DFT results

Within r²SCAN, Zn$_{2}$Au$_{4}$CuMg in R-3m, rhombohedral is found to have a g(E$_{F}$) of 0.25 per eV per atom. Within r²SCAN, Rh$_{8}$ScY$_{3}$ in R3m, rhombohedral is found to have a g(E$_{F}$) of 0.50 per eV per atom. Within r²SCAN, GaZn$_{3}$Zr$_{3}$ in Imm2, orthorhombic is found to have a g(E$_{F}$) of 0.66 per eV per atom. Within r²SCAN, Hf3NbZn8 in P3m1 is found to have a g(E$_{F}$) of 0.45 per eV per atom. Within r²SCAN, tetragonal HoAu2Si2 in I4/mmm, #139 is found to have a g(E$_{F}$) of 0.23 per eV per atom. Al$_{5}$Ru$_{6}$Mo in Cmmm, orthorhombic was studied in r²SCAN, where its g(E$_{F}$) equals 0.54 per eV per atom. CeScSi in I4/mmm was studied in r²SCAN, where its g(E$_{F}$) equals 1.01 per eV per atom. AgPt$_{2}$Rh in R-3m, rhombohedral was studied in r²SCAN, where its g(E$_{F}$) equals 1.11 per eV per atom. Mn6Co5Ga in Cmmm was studied in r²SCAN, where its g(E$_{F}$) equals 0.39 per eV per atom. Ga$_{4}$Sr$_{3}$ in Immm, orthorhombic was studied in r²SCAN, where its g(E$_{F}$) equals 0.59 per eV per atom. Within r²SCAN, InRu$_{5}$Nb$_{4}$ in P4/mmm, tetragonal is found to have a g(E$_{F}$) of 0.95 per eV per atom. Within r²SCAN, InAgPdRh in F-43m, cubic is found to have a g(E$_{F}$) of 0.19 per eV per atom. Within r²SCAN, YZn5 in P6/mmm is found to have a g(E$_{F}$) of 0.38 per eV per atom. AgZn8Ga6 in R-3 was studied in r²SCAN, where its g(E$_{F}$) equals 0.30 per eV per atom. Au$_{2}$AgCa$_{2}$ in Immm, orthorhombic was studied in r²SCAN, where its g(E$_{F}$) equals 0.41 per eV per atom. Within r²SCAN, PrFe2Si2 in I4/mmm is found to have a g(E$_{F}$) of 0.30 per eV per atom. Within r²SCAN, AlBaSi in P6$_{3}$/mmc, hexagonal is found to have a g(E$_{F}$) of 0.46 per eV per atom. Hf$_{4}$GeN$_{2}$ in Cmcm, orthorhombic was studied in r²SCAN, where its g(E$_{F}$) equals 0.37 per eV per atom. Within r²SCAN, Ga$_{4}$IrRhSr$_{2}$ in Amm2, orthorhombic is found to have a g(E$_{F}$) of 0.47 per eV per atom. Within r²SCAN, Pd$_{6}$SiBi$_{2}$ in Immm, orthorhombic is found to have a g(E$_{F}$) of 0.33 per eV per atom. Within r²SCAN, InNi$_{3}$Sc$_{3}$ in Cmcm, orthorhombic is found to have a g(E$_{F}$) of 0.61 per eV per atom. Within r²SCAN, Pd$_{4}$VNb in Pmmm, orthorhombic is found to have a g(E$_{F}$) of 0.64 per eV per atom. MnNbLaGe$_{2}$ in I-4m2, tetragonal was studied in r²SCAN, where its g(E$_{F}$) equals 0.51 per eV per atom. Within r²SCAN, SnNi$_{2}$Tb$_{2}$ in P4/mbm, tetragonal is found to have a g(E$_{F}$) of 0.55 per eV per atom. Zr$_{4}$YN$_{6}$ in Cmcm, orthorhombic was studied in r²SCAN, where its g(E$_{F}$) equals 0.11 per eV per atom. Within r²SCAN+rVV10, SnY$_{6}$Se$_{4}$ in Cmcm, orthorhombic is found to have a g(E$_{F}$) of 0.58 per eV per atom. AuLaAs in P3m1, trigonal was studied in r²SCAN, where its g(E$_{F}$) equals 0.51 per eV per atom. TiPd2Bi in P4/mmm was studied in r²SCAN, where its g(E$_{F}$) equals 0.55 per eV per atom. Within r²SCAN, Ni$_{3}$Y$_{2}$Ge in P6$_{3}$/mmc, hexagonal is found to have a g(E$_{F}$) of 0.53 per eV per atom. RuFeY$_{2}$O$_{7}$ in Imma, orthorhombic was studied in r²SCAN+U, where its g(E$_{F}$) equals 0.008 per eV per atom. Within r²SCAN, ZnNi$_{3}$Y$_{2}$ in P6$_{3}$/mmc, hexagonal is found to have a g(E$_{F}$) of 0.55 per eV per atom. ZnTi$_{3}$C$_{2}$ MAX phase was studied in r²SCAN, where its g(E$_{F}$) equals 0.33 per eV per atom.